Calculations on LaP₆N₁₂H₄ (Aem2) with r²SCAN yield a valence-band effective DOS at room temperature of 7.3e+19 per cm³ and an energy offset ΔE to the next same-spin valence band of 0.10 eV.
Calculations on KTl₂MnCl₆ (P1̄) with r²SCAN+U+rVV10 yield a valence-band effective DOS at room temperature of 1.2e+20 per cm³, an energy offset ΔE to the next same-spin valence band of 0.06 eV and an energy separation between the spin-up and spin-down valence-band maxima of 0.09 eV.
Calculations on K₂TiF₅ (Pnma) with r²SCAN+U yield a valence-band effective DOS at room temperature of 1.1e+21 per cm³ and an energy offset ΔE to the next same-spin valence band of 0.00 eV.
With r²SCAN+U+rVV10, we obtain for KCaMoCl6 (P-31c) a valence-band effective DOS at room temperature of 6.9e+20 per cm³, an energy offset ΔE to the next same-spin valence band of 0.00 eV and an energy separation between the spin-up and spin-down valence-band maxima of 0.99 eV.
With r²SCAN+rVV10, we obtain for C₁₂H₁₀Cu₂N₄O₈ (P2₁/c) a valence-band effective DOS at room temperature of 1.1e+21 per cm³ and an energy offset ΔE to the next same-spin valence band of 0.00 eV.
Calculations on C4H8Cl2CoO2 (C2/c) with r²SCAN+rVV10 yield a valence-band effective DOS at room temperature of 1.8e+21 per cm³, an energy offset ΔE to the next same-spin valence band of 0.00 eV and an energy separation between the spin-up and spin-down valence-band maxima of 0.52 eV.
With r²SCAN+U, we obtain for Ba₂AgCo₃F₁₂ (C2/m) a valence-band effective DOS at room temperature of 1.9e+21 per cm³, an energy offset ΔE to the next same-spin valence band of 0.08 eV and an energy separation between the spin-up and spin-down valence-band maxima of 0.02 eV.
With r²SCAN+rVV10, we obtain for NaIn2NpBr6 (R3) a valence-band effective DOS at room temperature of 7.4e+20 per cm³, an energy offset ΔE to the next same-spin valence band of 0.11 eV and an energy separation between the spin-up and spin-down valence-band maxima of 1.09 eV.